Computed values

r²SCAN gives Cu2ZnSnS2Se2 [Fmm2] (remark: without LO-TO splitting) a top optical phonon of 316 cm-1.
HSE06+D3 predicts that hafnium tungstate (HfW₂O₈) [P-3m1, #164] ((0001) in-plane biaxial strain of -1.6%) (remark: without LO-TO splitting) has a top optical phonon of 1098 cm-1.
r²SCAN+rVV10 predicts that SnGeSe₂ [Pmc2₁, #26] (remark: without LO-TO splitting) has a top optical phonon of 222 cm-1.
r²SCAN+D3(BJ) predicts that B2S3 [Cmc21] (+0.5% uniaxial strain along [100]) (remark: without LO-TO splitting) has a top optical phonon of 723 cm-1.